We ran r²SCAN on YPd4Ga2Al [R-3m] and found that its number of electrons in occupied 4d states per Y atom is 1.9, its occupied Y 4d band center relative to the Fermi level is -2.30 eV, its number of electrons in occupied 4d states per Pd atom is 9.3, its occupied Pd 4d band center relative to the Fermi level is -3.70 eV, its number of electrons in occupied 4s states per Ga atom is 1.1 and its occupied Ga 4s band center relative to the Fermi level is -7.07 eV.
We ran r²SCAN on H₅O₈P₂Tl [C2/c, no. 15] and found that its number of electrons in occupied 6s states per Tl atom is 2.0, its thallium 6s band centre (filled states only, valence band top at zero) is -1.76 eV, its number of electrons in occupied 6p states per Tl atom is 0.4, its thallium 6p band centre (filled states only, valence band top at zero) is -2.75 eV, its number of electrons in occupied 1s states per H atom is 0.4 and its hydrogen 1s band centre (filled states only, valence band top at zero) is -7.31 eV.
When AcNaO₈Tc₂ [I-4, no. 82] is calculated with r²SCAN, the number of electrons in occupied 6d states per Ac atom is 1.0, the actinium 6d band centre (filled states only, valence band top at zero) is -5.61 eV, the number of electrons in occupied 5f states per Ac atom is 0.4, the actinium 5f band centre (filled states only, valence band top at zero) is -4.90 eV, the number of electrons in occupied 4d states per Tc atom is 4.4 and the technetium 4d band centre (filled states only, valence band top at zero) is -6.43 eV.
We ran r2SCAN+U on ordered Ba₀.₅Sr₀.₅CoO₃ [P-6m2, no. 187] and found that its number of electrons in occupied 5p states per Ba atom is 5.9, its barium 5p band centre (filled states only, valence band top at zero) is -10.59 eV, its number of electrons in occupied 3d states per Co atom is 6.9, its cobalt 3d band centre (filled states only, valence band top at zero) is -3.75 eV, its number of electrons in occupied 2p states per O atom is 5.0 and its oxygen 2p band centre (filled states only, valence band top at zero) is -2.65 eV.
We ran r²SCAN on CoInZn [Pmmm, no. 47] and found that its number of electrons in occupied 5p states per In atom is 2.5 and its occupied In 5p band center relative to the Fermi level is -3.39 eV.
We ran r²SCAN on AsCoRh [F-43m, no. 216] and found that its number of electrons in occupied 4p states per As atom is 3.6 and its occupied As 4p band center relative to the Fermi level is -5.30 eV.
When La₆Ru₂Sn [C2/m, no. 12] is calculated with r²SCAN, the number of electrons in occupied 5d states per La atom is 2.2, the occupied La 5d band center relative to the Fermi level is -1.65 eV, the number of electrons in occupied 4f states per La atom is 0.2, the occupied La 4f band center relative to the Fermi level is -1.50 eV, the number of electrons in occupied 4d states per Ru atom is 7.3 and the occupied Ru 4d band center relative to the Fermi level is -2.16 eV.
We ran r²SCAN on La2PtZn5 [Cmcm] and found that its number of electrons in occupied 5d states per La atom is 2.7, its occupied La 5d band center relative to the Fermi level is -2.26 eV, its number of electrons in occupied 4f states per La atom is 0.2, its occupied La 4f band center relative to the Fermi level is -1.64 eV, its number of electrons in occupied 5d states per Pt atom is 9.1 and its occupied Pt 5d band center relative to the Fermi level is -3.16 eV.
When AgBa₃Bi₆Se₁₃ [P2₁/m, no. 11] is calculated with r2SCAN+rVV10, the number of electrons in occupied 6p states per Bi atom is 2.3, the number of electrons in occupied 4p states per Se atom is 4.8 and the occupied Se 4p band center relative to the Fermi level is -2.10 eV.
We ran r²SCAN on DyInZn [P6₃/mmc, no. 194] and found that its number of electrons in occupied 5p states per In atom is 2.9 and its occupied In 5p band center relative to the Fermi level is -2.16 eV.
We ran r2SCAN+rVV10 on Br₆Na₂Tc [P2₁/c, no. 14] and found that its number of electrons in occupied 4d states per Tc atom is 5.3, its technetium 4d band centre (filled states only, valence band top at zero) is -2.66 eV, its number of electrons in occupied 4p states per Br atom is 5.4 and its bromine 4p band centre (filled states only, valence band top at zero) is -1.72 eV.
When C14H15NO2 [Aea2] is calculated with r2SCAN+rVV10, the number of electrons in occupied 2p states per C atom is 2.8, the carbon 2p band centre (filled states only, valence band top at zero) is -5.79 eV, the number of electrons in occupied 1s states per H atom is 0.7, the hydrogen 1s band centre (filled states only, valence band top at zero) is -6.55 eV, the number of electrons in occupied 2p states per O atom is 4.2 and the oxygen 2p band centre (filled states only, valence band top at zero) is -5.39 eV.
We ran r2SCAN+U on LuCrO3 [Pnma] and found that its number of electrons in occupied 5d states per Lu atom is 1.2, its lutetium 5d band centre (filled states only, valence band top at zero) is -3.90 eV, its number of electrons in occupied 4f states per Lu atom is 14, its lutetium 4f band centre (filled states only, valence band top at zero) is -2.76 eV, its number of electrons in occupied 3d states per Cr atom is 4.1 and its chromium 3d band centre (filled states only, valence band top at zero) is -2.28 eV.
When InMn₈Nb₃ [Cm, no. 8] is calculated with r²SCAN, the number of electrons in occupied 5p states per In atom is 2.8 and the occupied In 5p band center relative to the Fermi level is -3.29 eV.
We ran r²SCAN on AlK₅O₂₂W₆ [C2, no. 5] and found that its number of electrons in occupied 3p states per K atom is 6.0, its potassium 3p band centre (filled states only, valence band top at zero) is -10.93 eV, its number of electrons in occupied 3p states per Al atom is 0.6, its aluminum 3p band centre (filled states only, valence band top at zero) is -3.44 eV, its number of electrons in occupied 5d states per W atom is 3.1 and its tungsten 5d band centre (filled states only, valence band top at zero) is -3.70 eV.
We ran r2SCAN+rVV10 on Rb2NaBP2 [C2/m] and found that its number of electrons in occupied 4p states per Rb atom is 6.0, its rubidium 4p band centre (filled states only, valence band top at zero) is -11.50 eV, its number of electrons in occupied 2p states per B atom is 2.5, its number of electrons in occupied 3p states per P atom is 4.2 and its phosphorus 3p band centre (filled states only, valence band top at zero) is -1.72 eV.